First-principles data

## ZnRh2Cd [Fm-3m]
PBEsol results
Hill-averaged Poisson ratio: 0.355
speed of sound (longitudinal, polycrystalline): 4.830 km s⁻¹
transverse elastic wave velocity in the polycrystal: 2.289 km s⁻¹
Debye temperature from elastic constants: 313.6 K

## Ni4HfMg [F-43m]
HSEsol results
Hill-averaged Poisson ratio: 0.315
speed of sound (longitudinal, polycrystalline): 5.407 km s⁻¹
transverse elastic wave velocity in the polycrystal: 2.812 km s⁻¹
Debye temperature from elastic constants: 402.3 K

## NbIr3 [R-3m]
PET-OMAD-S (machine-learned potential) results
Hill-averaged Poisson ratio: 0.240
speed of sound (longitudinal, polycrystalline): 5.428 km s⁻¹
transverse elastic wave velocity in the polycrystal: 3.174 km s⁻¹
Debye temperature from elastic constants: 428.4 K

## W4ZrHf [F-43m]
r2SCAN results
Hill-averaged Poisson ratio: 0.313
speed of sound (longitudinal, polycrystalline): 4.857 km s⁻¹
transverse elastic wave velocity in the polycrystal: 2.536 km s⁻¹
Debye temperature from elastic constants: 320.3 K

## Ti3MgN [Pm-3m]
PBEsol results
Hill-averaged Poisson ratio: 0.253
speed of sound (longitudinal, polycrystalline): 7.986 km s⁻¹
transverse elastic wave velocity in the polycrystal: 4.594 km s⁻¹
Debye temperature from elastic constants: 625.7 K

## C4H6Se4 [P2_1/c]
r²SCAN+D3(BJ) results
Hill-averaged Poisson ratio: 0.273

## Ba2CdWO6 [Fm-3m], on the lattice of Ba2ZnWO6
r2SCAN results
Hill-averaged Poisson ratio: 0.325
speed of sound (longitudinal, polycrystalline): 6.179 km s⁻¹
transverse elastic wave velocity in the polycrystal: 3.147 km s⁻¹
Debye temperature from elastic constants: 441.2 K